First-principles data

We ran r²SCAN on Lu2Cu2O2SeS (space group P4mm) and found that its energy above the convex hull is 69 meV per atom, its cohesive energy E$_{c}$ is 5.60 eV atom⁻¹ and its volumetric mass density is 8.48 g/cc. When BaFe$_{2}$Si$_{2}$N (space group I4/mmm) is calculated with PBEsol+DMFT, the maximum dynamically screened moment of a d shell in the paramagnetic state is 1.171 Bohr magnetons, the largest instantaneous d-shell magnetic moment is 2.039 Bohr magnetons and the quasiparticle mass enhancement is 2.915. When N on O's site in Sr3GeO5 (space group P4/ncc) (site 16g at 0.08 0.66 0.4) is calculated with r²SCAN with HSE06 band edges, the zero-phonon line energy E$_{ZPL}$ for capture of an electron by the defect with charge 0 is 3.15 eV, the lattice reorganization energy λ (e⁻ capture, initial q = 0) is 1.10 eV, the mean phonon energy of the q → q − 1 electron-capture transition with q = 0 is 52 meV, the lower bound on the HR factor for electron capture at charge 0 is 21.2 and the PL band maximum ħω_max for radiative capture of a CBM electron in charge state 0 is 2.05 eV. We ran r²SCAN on Rb$_{2}$CeTe$_{3}$O$_{12}$ (space group R$\bar{3}$m) and found that its m$_{h}$ (∥ ab) is 3.8 m_0 and its m$_{h}$* along c is 1.3 m_0. We ran r²SCAN on Al$_{3}$BN$_{3}$P (space group P3m1) (same cell size and shape as Ga$_{3}$BN$_{3}$P) and found that its lowest q = 0 optical phonon frequency ν$_{opt}$ (minus sign if imaginary) is 146.7 cm^-1. We ran r²SCAN on Y$_{6}$Zn$_{23}$ (space group Fm$\bar{3}$m) and found that its vibrational contribution to the free energy at 50 K is 25 meV per atom, its vibrational contribution to the free energy at 100 K is 21 meV per atom, its vibrational contribution to the free energy at 200 K is -1 meV per atom, its vibrational contribution to the free energy at 298 K is -34 meV per atom, its vibrational contribution to the free energy at 600 K is -180 meV per atom and its vibrational contribution to the free energy at 1000 K is -433 meV per atom. We ran r²SCAN on orthorhombic CaTiO3 (space group Pnma) and found that its fixed-lattice el-ph contribution to dE_g/dT at 300 K is -0.08 meV/K, its explicit (electron-phonon) part of the zero-point shift of E$_{g}$ is -400 meV and its phonon-induced band gap shift at 300 K (fixed lattice, including zero-point motion) is -385 meV. When TaAlB (space group Cmcm) is calculated with LDA, the mean atomic volume is 12.2 Å^3/atom. When Na$_{2}$AuCoO$_{4}$ (space group Pm) is calculated with SevenNet-0 (machine-learned potential), the mean atomic volume is 14.7 Å^3/atom. We ran r²SCAN on BaMgIrSi (space group P4/nmm) and found that its CIELAB lightness L* is 71, its CIE 1976 a* coordinate is 2, its colour coordinate b* is 10 and its C* (CIELAB color) is 10. When Au$_{7}$Cd$_{3}$ (space group C2/m) is calculated with PET-MAD-S 1.6 (machine-learned potential), the mean atomic volume is 18.3 Å^3/atom. We ran HSE06 on a Si$_{Zr}$-Ga$_{Zr}$ pair in monoclinic zirconia (space group P2$_{1}$/c) (remark: the host may rearrange around Ga_Zr–Si_Zr(+1); a level of Ga_Zr–Si_Zr may be missing) and found that its complex binding energy for Ga$_{Zr}^{0}$ + Si$_{Zr}^{+1}$ ⇌ (Ga$_{Zr}$–Si$_{Zr}$)$^{+1}$ (energy released on pairing) is 0.83 eV. When ZrNb$_{5}$ (space group Cmmm) is calculated with r²SCAN, the hyperbolic bandwidth is 0.00 eV and the average imaginary part of the interband relative permittivity (800–2500 nm) is 43. When NbAg$_{7}$ (space group Fm$\bar{3}$m) is calculated with WC (remark: doubtful: a missing or small moment may come from starting with too little spin, or none), the N(E) within ~0.2 eV of E$_{F}$ is 1.204 states/eV per atom. When Ba$_{2}$Ag$_{4}$GeBi$_{3}$ (space group P$\bar{4}$m2) is calculated with r²SCAN+rVV10, the N(E$_{F}$) with SOC is 0.35 per eV per atom. We ran r²SCAN on La$_{2}$Zr$_{4}$Al$_{3}$C$_{3}$ (space group C2/m) and found that its bulk modulus K is 104 GPa.